First-principles data

- europium cobalt silicide EuCo$_{2}$Si$_{2}$ in I4/mmm, no. 139: GGA-PBE density 7.03 g/cm³, energy relative to competing phases -78 meV atom⁻¹, crystal binding energy relative to isolated atoms 4.89 eV per atom, D(E$_{F}$) 0.72 per eV per atom